## Cd4ZnS3Se2 (R3m, no. 160)
Stillinger-Weber (force field) results
volume of the unit cell (hexagonal axes, 30 atoms): 745.8 Å³

## Co3Ni (P-6m2)
r2SCAN-L results
volume of the unit cell (4 atoms): 42.69 Å³

## Ba2CdAs2 (Cmc2_1, no. 36)
r2SCAN results
unit-cell volume (Z = 4): 657.4 Å³

## Ga4Al2N4SbP (Cm)
PBEsol results
volume of the unit cell: 347.8 Å³
number of formula units Z: 2
volume per atom: 14.49 Å³

## CaO (F-43m)
SevenNet-0 (machine-learned potential) results
unit-cell volume (8 atoms): 145.3 Å³

## Li2YScSe4 (P2/m, no. 10)
r2SCAN+D3(BJ)-ATM results
cell volume V (Z = 1): 171.9 Å³

## AsSeCl (P3m1, no. 156)
rVV10 results
unit cell volume: 73.94 Å³
number of atoms in the cell: 3

## Rb5SrBr6 (C2/m)
r2SCAN+rVV10 results
cell volume (Z = 2): 979.4 Å³
volume per atom: 40.81 Å³

## Mg2SnGeO6 (R3, no. 146)
rigid-ion Morse (force field) results
unit cell volume (hexagonal axes): 316.1 Å³
number of formula units Z: 3
volume per atom: 10.54 Å³

## IrCo (R-3m, no. 166)
PBEsol results
volume of the unit cell (hexagonal axes): 74.78 Å³
number of atoms in the cell: 6
volume per atom: 12.46 Å³

## Mn2PtNi9 (P-3m1, no. 164)
HSE06 results
unit-cell volume (Z = 1): 146.3 Å³
volume per atom: 12.19 Å³

## AuAl3 (Fm-3m)
PBE+D3(BJ) results
unit-cell volume: 263.7 Å³
number of formula units Z: 4